Simulation summary

Mg<sub>2</sub>Hf<sub>4</sub>CN (P-3m1, No. 164)
functional: r²SCAN
formation energy per atom: -0.7 eV per atom